DFT results

## C13H11NNiO6 (No. 2)
r2SCAN+rVV10 results
abs(CQ) for Ni: 3.02 MHz
position of the highest-frequency peak in the nickel NQR spectrum: 1.64 MHz

## AgTiTeO6 (No. 15)
r²SCAN results
separation of the two highest valence bands in the VBM spin channel: 0.00 eV

## CsK3Au2Bi2 (Pm)
Hartree-Fock results
cell volume per atom: 43.9 Å³ per atom

## CrRhAl5 (P4/mmm)
r²SCAN results
ΔHf: -0.43 eV per atom

## Rb2CuAuF6 (I4/mmm)
HSE results
calculated minimum direct band gap: 2.57 eV
calculated band gap in the presence of spin-orbit coupling: 2.47 eV

## Ti5Nb (No. 38)
DFT-LDA results
remark: doubtful: it includes the strain energy of another functional's geometry
ΔHf: 0.07 eV per atom

## Ti6FeSb2 (No. 189)
r²SCAN results
ħω_p: 2.69 eV
root-mean-square Fermi velocity: 2.42 ×10⁵ m/s
λ × ρ0: 17.0 ×10⁻¹⁶ Ω m²
smallest principal plasma frequency: 1.56 eV
maximum plasma frequency: 4.11 eV
product of resistivity and electron mean free path along the most favourable axis: 7.54 ×10⁻¹⁶ Ω m²

## orthorhombic-I hafnium oxide (No. 61), S at the O position, growth environment most conducive to this defect, lattice site 8c (0.13, 0.71, 0.37)
r2SCAN with HSE06 band edges results
remark: further charges may be stable
formation energy E_f of the defect with charge +4 for a Fermi level at the top of the valence band: -4.17 eV
formation energy E_f of the defect with charge +3 for a Fermi level at the top of the valence band: -2.23 eV
formation energy E_f of the defect with charge +2 for a Fermi level at the top of the valence band: -1.64 eV
formation energy E_f of the defect with charge +1 for a Fermi level at the top of the valence band: 0.50 eV
formation energy E_f of the defect with charge 0 for a Fermi level at the top of the valence band: 2.11 eV